DFT results

orthorhombic perovskite terbium orthoferrite; PBE0 (remark: 4f levels left out); calculated band gap: 4.4 eV
tetragonal YGaO2S (P4mm, No. 99), same cell size and shape as YAlO2S; vdW-DF3-opt2; calculated band gap: 2.2 eV